Computed values

Task: estimate the r2SCAN + SOC result for Cs2SnGe3O9 (P63/m).
Answer: spin splitting of the valence band 0.00 meV, coefficient α of the SOC-induced valence-band spin splitting 0.00 eV Å, CB spin splitting 0.00 meV and spin-splitting coefficient α for conduction electrons 0.00 eV Å